Task: estimate the r²SCAN result for the 189Os Mössbauer spectrum of OsSbTe in P21/c.
Answer: Os IS (vs. 189Ir source) 0.91 mm/s